| formula | symmetry | case | functional | result |
|---|---|---|---|---|
| vacancy-ordered double perovskite Cs2ZrBr6 | Fm-3m | - | PET-OMat-S+D3(BJ) (machine-learned potential) | Hill-averaged shear modulus GH 5.84 GPa; Young's modulus E in the Hill approximation 15.34 GPa; elastic constant C11 18.76 GPa; elastic constant C12 11.07 GPa; elastic constant C44 7.74 GPa; Poisson's ratio νH in the Hill approximation 0.312 |
| RbPH | P1 | on the lattice of CsPH | r²SCAN | Hill-averaged shear modulus GH 4.16 GPa; Young's modulus E in the Hill approximation 9.98 GPa; Poisson's ratio νH in the Hill approximation 0.199; longitudinal sound velocity vl (polycrystalline) 2.360 km/s; aggregate shear-wave velocity VS 1.446 km/s |
| Ba2Cu2HfS5 | No. 12 | - | r²SCAN | Hill-averaged shear modulus GH 33.65 GPa; Young's modulus E in the Hill approximation 85.07 GPa; Poisson's ratio νH in the Hill approximation 0.264; longitudinal sound velocity vl (polycrystalline) 4.355 km/s; aggregate shear-wave velocity VS 2.466 km/s |
| trimanganese silicide | No. 223 | - | PET-OMat-S (machine-learned potential) | Hill-averaged shear modulus GH 122.0 GPa; Young's modulus E in the Hill approximation 303.8 GPa; elastic constant C11 374.3 GPa; elastic constant C12 111.1 GPa; elastic constant C44 115.9 GPa; Poisson's ratio νH in the Hill approximation 0.245 |
| AuGaSc | No. 189 | - | PET-OMAD-S (machine-learned potential) | Hill-averaged shear modulus GH 48.20 GPa; Young's modulus E in the Hill approximation 125.8 GPa; E − E(P-6m2) 2.65 meV per atom; Poisson's ratio νH in the Hill approximation 0.305; longitudinal sound velocity vl (polycrystalline) 4.209 km/s; aggregate shear-wave velocity VS 2.228 km/s |
| CsNa2S4Ta | No. 121 | - | MACE-MPA-0 (machine-learned potential) | Hill-averaged shear modulus GH 9.28 GPa; Young's modulus E in the Hill approximation 24.30 GPa; elastic constant C11 41.04 GPa; elastic constant C12 17.95 GPa; elastic constant C13 14.53 GPa; elastic constant C33 23.78 GPa |
| BaZrAs2O8 | P-3 | - | GGA-PBEsol | Hill-averaged shear modulus GH 25.48 GPa; Young's modulus E in the Hill approximation 58.92 GPa; elastic constant C11 54.11 GPa; elastic constant C12 -3.46 GPa; elastic constant C13 28.57 GPa |
| YFe2NiGa4 | R-3m | - | SevenNet-l3i5 (machine-learned potential) | Hill-averaged shear modulus GH 34.30 GPa; Young's modulus E in the Hill approximation 92.78 GPa; elastic constant C11 187.6 GPa; elastic constant C12 98.55 GPa; elastic constant C13 70.54 GPa; elastic constant C33 123.7 GPa |